DFT results

At the a learned potential, harmonic, on a structure that the potential relaxed and DFT didn't level, Mg3B5H21 (Cc) shows a zero-point energy by a learned potential of 203.1 meV per atom and a vibrational entropy at 298 K by a learned potential of 299 J/(mol K).
According to a learned potential, harmonic, on a structure that the potential relaxed and DFT didn't, LiBF4 (lithium tetrafluoroborate) (Cmcm) has a zero-point energy by a learned potential of 83.5 meV per atom and a vibrational entropy at 298 K by a learned potential of 121.2 J/(mol K).